{"formula": "Mn5 O24 P6 W1", "sg": "P1, #1", "xc": "r2SCAN+U", "E_above_hull [meV atom⁻¹]": 54, "D_calc [g/cm3]": 3.74}
{"formula": "Al1 Ba3 F9", "sg": "Pnma, #62", "xc": "r²SCAN", "F a-axis RMS displacement at 298 K [Å]": 0.120, "root mean square displacement (RMSD) of F along the crystallographic b axis at 298 K [Å]": 0.151, "rms vibrational amplitude of fluorine in the c direction at 298 K [Å]": 0.138}
{"formula": "wurtzite InSb", "case": "(21-30) facet, InSb termination above InSb", "xc": "r2SCAN+rVV10", "isotropic surface stress f (tensile positive) [N/m]": 0.4}
{"formula": "In3 Mg2 Zn1", "sg": "Cm, #8", "xc": "r²SCAN", "remark": "metallic, and in good metals electrons carry most of the heat", "B/G": 3.95, "compressional wave velocity [km/s]": 3.25, "vt [km/s]": 1.41, "average sound speed v_avg [km/s]": 1.60, "Debye temperature [K]": 169, "κ_min [W/m·K]": 0.43}
{"formula": "Ca2 O8 Zr3", "sg": "C2/m, #12", "case": "valence-band holes", "xc": "r2SCAN with spin–orbit coupling", "thermopower at 900 K for a doping level of 1e+18 cm⁻³ [μV/K]": 838, "thermopower at 900 K for a doping level of 1e+19 cm⁻³ [μV/K]": 640, "thermopower at 900 K for a doping level of 1e+20 cm⁻³ [μV/K]": 442, "thermopower at 900 K for a doping level of 1e+21 cm⁻³ [μV/K]": 244}
{"formula": "As4 B2 Ga1 In1", "sg": "Cm, #8", "case": "at 5 gigapascals", "xc": "HSE06", "calculated Eg (direct) [eV]": 0.954, "50th-percentile optical transition energy [eV]": 5.046}
{"formula": "Ag3 Pd1 Zn4", "sg": "Pmna, #53", "xc": "r²SCAN", "lightness in the CIE L*a*b* color space": 85, "a*": 5, "b*": 5, "colour coordinate C* (CIELAB)": 7}
{"formula": "Co4 La2 Mg1 Zn1", "sg": "Amm2, #38", "xc": "PBEsol", "D_calc [g/cm3]": 6.593, "average nearest-neighbor distance ⟨dNN⟩ [Å]": 2.541, "a [Å]": 3.955, "b-axis lattice constant [Å]": 6.480, "unit cell dimension c [Å]": 11.86, "mean La-site bond distance (CN = 14) [Å]": 3.335}
{"formula": "Ce1 O6 Te2", "sg": "P2_1/c, #14", "xc": "r²SCAN", "elastic stiffness C11 [GPa]": 113, "elastic stiffness C12 [GPa]": 31.4, "elastic stiffness C13 [GPa]": 24.1, "elastic stiffness C22 [GPa]": 102, "elastic stiffness C23 [GPa]": 27.3, "elastic stiffness C33 [GPa]": 56.9}
{"formula": "As2 Ga1 K1 Sr4 Te3", "sg": "P2_1/c, #14", "xc": "r2SCAN+rVV10", "ΔHf [eV/atom]": -1.45}
{"formula": "Br8 Cs1 Tl2 Zr1", "sg": "P2/m, #10", "xc": "r2SCAN+rVV10", "density of states at the Fermi energy including spin-orbit interaction [per eV per atom]": 0.05}
{"formula": "Mg6 Ni1 Pd4 Pt1", "sg": "I4/mmm, #139", "xc": "PBEsol", "longitudinal wave velocity of the polycrystalline aggregate [km/s]": 4.798, "polycrystalline transverse sound velocity [km/s]": 2.517, "Debye temperature from elastic wave velocities [K]": 338.5}